1. marcasite-type OsP2: revTPSS unit cell volume 87.56 Å³, number of atoms in the cell 6
2. fcc Ir (Fm-3m, #225): r2SCAN unit cell volume 57.01 Å³, number of atoms in the cell 4
3. Ba2IrPdIn4 (Amm2): PET-MAD-S 1.6 (machine-learned potential) unit cell volume 425.9 Å³, number of formula units Z 2
4. hcp Zn (P63/mmc): r²SCAN+D4 unit cell volume 28.24 Å³, number of atoms in the cell 2
5. monoclinic Lu2O2(CO3) (C2/c, #15): r2SCAN unit cell volume (Z = 12) 1102 Å³
6. monoclinic CoTeBr (C2/m, #12): r²SCAN+rVV10 unit cell volume (Z = 4) 278.2 Å³
7. monoclinic Au5Zn2Al2 (C2/m, #12): PET-OMAD-S (machine-learned potential) unit cell volume (18 atoms) 294.9 Å³
8. γ-Fe2SiO4: PET-OMat-S (machine-learned potential) unit cell volume (Z = 8) 576.7 Å³